When cubic BiInLi₂ (Fm3̄m) is calculated with r²SCAN+rVV10, the density is 6.46 g/cm³, the energy above competing phases is 33 meV/atom, the cohesive energy is 2.50 eV/atom and the states at Fermi level is 0.05 per eV per atom.
We ran r²SCAN+rVV10 on hexagonal ZrU₃Sb₅ (P6₃/mcm) and found that its density is 10.03 g/cm³, its cohesive energy is 4.95 eV/atom and its states at Fermi level is 0.57 per eV per atom.
When trigonal Rh₃K₂S₆ (P3̄1m) is calculated with r²SCAN, the density is 4.02 g/cm³ and the energy above competing phases is 22 meV/atom.
When orthorhombic NaNbO₄H₂ (Pnc2) is calculated with r²SCAN, the density is 3.66 g/cm³ and the cohesive energy is 4.99 eV/atom.
We ran PBE on monoclinic Fe₂Na₃SbO₆ (C2/m) and found that its density is 4.72 g/cm³, its energy above competing phases is 75 meV/atom, its cohesive energy is 4.25 eV/atom and its states at Fermi level is 0.27 per eV per atom.
We ran r²SCAN+rVV10 on hexagonal MoMgRa₂O₆ (P6₃mc) and found that its density is 7.75 g/cm³, its energy above competing phases is 28 meV/atom and its cohesive energy is 5.67 eV/atom.
When cubic CdO (Fm3̄m) is calculated with r²SCAN, the density is 8.18 g/cm³ and the cohesive energy is 3.21 eV/atom. Experiment gives CdO (Fm-3m) a density of 8.15 g/cm³ (rock-salt) and a cohesive energy of 147.5 kcal/mol (rock salt).
We ran r²SCAN on monoclinic Cu₂CaP₂ (C2/m) (NM calculation) and found that its density is 4.89 g/cm³ and its states at Fermi level is 0.153 per eV per atom.
When orthorhombic RhNi₃Rb₄O₈ (Amm2) is calculated with r²SCAN, the density is 3.92 g/cm³, the energy above competing phases is 59 meV/atom and the cohesive energy is 4.07 eV/atom.
When CsRu2P2 (I4/mmm) is calculated with r²SCAN, the density is 5.74 g/cm³, the energy above competing phases is -95 meV/atom, the cohesive energy is 4.75 eV/atom and the states at Fermi level is 0.45 per eV per atom.
We ran PBE on wurtzite AlSb (P6₃mc) and found that its density is 4.10 g/cm³, its energy above competing phases is 7 meV/atom and its cohesive energy is 3.23 eV/atom. In experiments on AlSb (F-43m), the cohesive energy is 3.6 eV per atom. In experiments on AlSb (zincblende, F-43m), the density is 4.2 g/cm³.
We ran PBEsol on orthorhombic PbInNa₂ (Pmmm) and found that its density is 5.74 g/cm³ and its states at Fermi level is 0.42 per eV per atom.
When SrCu2As4 (Fddd) is calculated with r²SCAN, the density is 5.66 g/cm³, the cohesive energy is 3.41 eV/atom and the states at Fermi level is 0.23 per eV per atom.
When trigonal Sn₃Pt₅Mg₅Y₂ (P3m1) is calculated with PBE, the density is 8.30 g/cm³, the energy above competing phases is 71 meV/atom, the cohesive energy is 4.32 eV/atom and the states at Fermi level is 0.46 per eV per atom.
When tetragonal GaCuLi₂As₂ (I4̄2d) is calculated with r²SCAN, the density is 4.94 g/cm³, the energy above competing phases is 36 meV/atom and the cohesive energy is 3.11 eV/atom.
We ran r²SCAN on rhombohedral NiPbF₆ (R3̄) and found that its density is 5.91 g/cm³, its energy above competing phases is -38 meV/atom and its cohesive energy is 3.76 eV/atom.
We ran PBE on tetragonal GaTl₄Cl₅ (I4) and found that its density is 5.21 g/cm³, its energy above competing phases is 29 meV/atom and its cohesive energy is 2.76 eV/atom.
When cubic Cu₄PdGd (F4̄3m) is calculated with r²SCAN, the density is 9.86 g/cm³, the energy above competing phases is -22 meV/atom, the cohesive energy is 4.27 eV/atom and the states at Fermi level is 0.48 per eV per atom.
When orthorhombic CrOBr (Pmmn) is calculated with r²SCAN+rVV10, the density is 4.73 g/cm³, the energy above competing phases is 63 meV/atom and the cohesive energy is 4.49 eV/atom.
We ran r²SCAN+U on BaNiO2 (Fdd2) and found that its density is 6.15 g/cm³ and its energy above competing phases is 140 meV/atom.
We ran PBE on trigonal CrSeCl (P3m1) and found that its density is 3.60 g/cm³ and its cohesive energy is 3.56 eV/atom.
We ran r²SCAN on RuSb (Pnma) and found that its density is 10.00 g/cm³, its energy above competing phases is 65 meV/atom, its cohesive energy is 4.57 eV/atom and its states at Fermi level is 0.94 per eV per atom.
We ran r²SCAN on tetragonal TiCrSr₂O₆ (P4/mbm) and found that its density is 5.36 g/cm³ and its cohesive energy is 5.94 eV/atom.
We ran r²SCAN on rhombohedral TaCoLiSe₄ (R3m) and found that its density is 7.00 g/cm³, its cohesive energy is 4.27 eV/atom and its states at Fermi level is 0.452 per eV per atom.